Task: estimate the HSE06+SOC result for the junction between InAs$_{1-x}$P$_{x}$ (x = 0.625) and Zn$_{x}$Cd$_{1-x}$Se (x = 0.3125) (substrate: InP(110)) (remark: this method failed a lab check: barrier for electrons).
Answer: conduction band offset (Zn$_{0.3125}$Cd$_{0.6875}$Se relative to InAs$_{0.375}$P$_{0.625}$) -0.0191 eV

Q: What does HSE06+SOC give for the junction between In$_{x}$Ga$_{1-x}$P (x = 0.75) and AlP$_{1-x}$Sb$_{x}$ (x = 0.125) (substrate: GaAs(110))?
A: The conduction band offset (AlP$_{0.875}$Sb$_{0.125}$ relative to In$_{0.75}$Ga$_{0.25}$P) is -0.113 eV, the valence band offset (In$_{0.75}$Ga$_{0.25}$P relative to AlP$_{0.875}$Sb$_{0.125}$) is 0.175 eV, the calculated energy gap of In$_{0.75}$Ga$_{0.25}$P is 1.621 eV and the calculated energy gap of AlP$_{0.875}$Sb$_{0.125}$ is 1.683 eV.

Task: estimate the a dielectric-dependent hybrid+SOC result for SrTiO3/LaGaO3 on LaGaO3(001) (remark: this method failed a lab check: barrier for electrons).
Answer: conduction band offset (LaGaO$_{3}$ relative to SrTiO$_{3}$) 2.022 eV

Q: What does HSE06+SOC give for the junction between In$_{0.125}$Al$_{0.8125}$Ga$_{0.0625}$As$_{0.1875}$P$_{0.8125}$ and In$_{0.3125}$Al$_{0.6875}$As$_{0.5}$P$_{0.5}$ (substrate: GaAs(110))?
A: The conduction band offset (In$_{0.3125}$Al$_{0.6875}$As$_{0.5}$P$_{0.5}$ relative to In$_{0.125}$Al$_{0.8125}$Ga$_{0.0625}$As$_{0.1875}$P$_{0.8125}$) is 0.100 eV, the valence band offset (In$_{0.125}$Al$_{0.8125}$Ga$_{0.0625}$As$_{0.1875}$P$_{0.8125}$ relative to In$_{0.3125}$Al$_{0.6875}$As$_{0.5}$P$_{0.5}$) is -0.249 eV, the calculated energy gap of In$_{0.125}$Al$_{0.8125}$Ga$_{0.0625}$As$_{0.1875}$P$_{0.8125}$ is 2.061 eV and the calculated energy gap of In$_{0.3125}$Al$_{0.6875}$As$_{0.5}$P$_{0.5}$ is 1.912 eV.

Q: What does HSE06+SOC give for the junction between CdSe$_{1-x}$Te$_{x}$ (x = 0.625) and MgSe$_{1-x}$Te$_{x}$ (x = 0.75) (substrate: Hg$_{0.3125}$Mg$_{0.6875}$Te(001))?
A: The conduction band offset (MgSe$_{0.25}$Te$_{0.75}$ relative to CdSe$_{0.375}$Te$_{0.625}$) is 1.139 eV, the valence band offset (CdSe$_{0.375}$Te$_{0.625}$ relative to MgSe$_{0.25}$Te$_{0.75}$) is 0.497 eV, the calculated energy gap of CdSe$_{0.375}$Te$_{0.625}$ is 1.092 eV and the calculated energy gap of MgSe$_{0.25}$Te$_{0.75}$ is 2.728 eV.

Task: estimate the a dielectric-dependent hybrid+SOC result for the junction between β-(In$_{x}$Ga$_{1-x}$)$_{2}$O$_{3}$ (x = 0.125) and β-Al$_{0.25}$In$_{0.25}$Ga$_{1.5}$O$_{3}$ (substrate: β-In$_{0.25}$Ga$_{1.75}$O$_{3}$(010)).
Answer: conduction band offset (β-Al$_{0.25}$In$_{0.25}$Ga$_{1.5}$O$_{3}$ relative to β-In$_{0.25}$Ga$_{1.75}$O$_{3}$) 0.198 eV, calculated energy gap of β-In$_{0.25}$Ga$_{1.75}$O$_{3}$ 4.747 eV and calculated energy gap of β-Al$_{0.25}$In$_{0.25}$Ga$_{1.5}$O$_{3}$ 4.904 eV

Task: estimate the a dielectric-dependent hybrid+SOC result for the junction between La$_{x}$Y$_{1-x}$ScO$_{3}$ (x = 0.5) and KTaO$_{3}$ (substrate: La$_{0.5}$Y$_{0.5}$ScO$_{3}$(001)) (remark: this method failed a lab check: barrier for electrons).
Answer: conduction band offset (KTaO$_{3}$ relative to La$_{0.5}$Y$_{0.5}$ScO$_{3}$) -2.573 eV

Q: What does a dielectric-dependent hybrid+SOC give for LaAl0.25Sc0.75O3/AgTaO3 on AgTaO3(001) (remark: this method failed a lab check: barrier for electrons)?
A: The conduction band offset (AgTaO$_{3}$ relative to LaAl$_{0.25}$Sc$_{0.75}$O$_{3}$) is -2.412 eV.

Q: What does HSE06+SOC give for the junction between Al$_{x}$Ga$_{1-x}$N (x = 0.125) and In$_{x}$Ga$_{1-x}$N (x = 0.3125) (substrate: In$_{0.045}$Ga$_{0.955}$N(0001))?
A: The conduction band offset (In$_{0.3125}$Ga$_{0.6875}$N relative to Al$_{0.125}$Ga$_{0.875}$N) is -0.954 eV and the calculated energy gap of Al$_{0.125}$Ga$_{0.875}$N is 3.40 eV.

Q: What does a dielectric-dependent hybrid+SOC give for the junction between Na$_{x}$Ag$_{1-x}$NbO$_{3}$ (x = 0.5) and BaTiO$_{3}$ (substrate: K$_{0.5}$Ag$_{0.5}$NbO$_{3}$(001)) (remark: this method failed a lab check: barrier for electrons)?
A: The conduction band offset (BaTiO$_{3}$ relative to Na$_{0.5}$Ag$_{0.5}$NbO$_{3}$) is 0.304 eV.

Task: estimate the HSE06+SOC result for Al0.6875Ga0.3125As/In0.75Ga0.25As0.125P0.875 on GaAs(001).
Answer: conduction band offset (In$_{0.75}$Ga$_{0.25}$As$_{0.125}$P$_{0.875}$ relative to Al$_{0.6875}$Ga$_{0.3125}$As) -0.416 eV, valence band offset (Al$_{0.6875}$Ga$_{0.3125}$As relative to In$_{0.75}$Ga$_{0.25}$As$_{0.125}$P$_{0.875}$) -0.0910 eV, calculated energy gap of Al$_{0.6875}$Ga$_{0.3125}$As 1.95 eV and calculated energy gap of In$_{0.75}$Ga$_{0.25}$As$_{0.125}$P$_{0.875}$ 1.45 eV

Task: estimate the HSE06+SOC result for the junction between In$_{x}$Al$_{1-x}$As (x = 0.375) and In$_{0.0625}$Al$_{0.9375}$As$_{0.5}$Sb$_{0.5}$ (substrate: In$_{0.375}$Al$_{0.625}$As(001)).
Answer: conduction band offset (In$_{0.0625}$Al$_{0.9375}$As$_{0.5}$Sb$_{0.5}$ relative to In$_{0.375}$Al$_{0.625}$As) 0.135 eV, valence band offset (In$_{0.375}$Al$_{0.625}$As relative to In$_{0.0625}$Al$_{0.9375}$As$_{0.5}$Sb$_{0.5}$) -0.411 eV, calculated energy gap of In$_{0.375}$Al$_{0.625}$As 1.727 eV and calculated energy gap of In$_{0.0625}$Al$_{0.9375}$As$_{0.5}$Sb$_{0.5}$ 1.451 eV

Q: What does HSE06+SOC give for the junction between InP and InAs$_{1-x}$P$_{x}$ (x = 0.1875) (substrate: InAs$_{0.4375}$P$_{0.5625}$(001))?
A: The conduction band offset (InAs$_{0.8125}$P$_{0.1875}$ relative to InP) is -0.379 eV, the valence band offset (InP relative to InAs$_{0.8125}$P$_{0.1875}$) is -0.346 eV, the calculated energy gap of InP is 1.224 eV and the calculated energy gap of InAs$_{0.8125}$P$_{0.1875}$ is 0.499 eV.

Q: What does HSE06+SOC give for the junction between GaAs$_{1-x}$P$_{x}$ (x = 0.4375) and AlAs$_{1-x}$P$_{x}$ (x = 0.5625) (substrate: GaAs(001))?
A: The conduction band offset (AlAs$_{0.4375}$P$_{0.5625}$ relative to GaAs$_{0.5625}$P$_{0.4375}$) is -0.411 eV, the valence band offset (GaAs$_{0.5625}$P$_{0.4375}$ relative to AlAs$_{0.4375}$P$_{0.5625}$) is 0.641 eV, the calculated energy gap of GaAs$_{0.5625}$P$_{0.4375}$ is 1.672 eV and the calculated energy gap of AlAs$_{0.4375}$P$_{0.5625}$ is 1.902 eV.

Task: estimate the a dielectric-dependent hybrid+SOC result for the junction between β-(Al$_{x}$Ga$_{1-x}$)$_{2}$O$_{3}$ (x = 0.125) and β-Al$_{x}$In$_{1-x}$GaO$_{3}$ (x = 0.75) (substrate: β-Al$_{0.25}$Ga$_{1.75}$O$_{3}$(001)).
Answer: conduction band offset (β-Al$_{0.75}$In$_{0.25}$GaO$_{3}$ relative to β-Al$_{0.25}$Ga$_{1.75}$O$_{3}$) 0.201 eV, calculated energy gap of β-Al$_{0.25}$Ga$_{1.75}$O$_{3}$ 5.30 eV and calculated energy gap of β-Al$_{0.75}$In$_{0.25}$GaO$_{3}$ 5.55 eV

Task: estimate the HSE06+SOC result for the junction between Al$_{x}$Ga$_{1-x}$Sb (x = 0.4375) and In$_{x}$Ga$_{1-x}$As (x = 0.875) (substrate: GaSb(001)).
Answer: conduction band offset (In$_{0.875}$Ga$_{0.125}$As relative to Al$_{0.4375}$Ga$_{0.5625}$Sb) -1.25 eV, valence band offset (Al$_{0.4375}$Ga$_{0.5625}$Sb relative to In$_{0.875}$Ga$_{0.125}$As) 0.351 eV, calculated energy gap of Al$_{0.4375}$Ga$_{0.5625}$Sb 1.12 eV and calculated energy gap of In$_{0.875}$Ga$_{0.125}$As 0.218 eV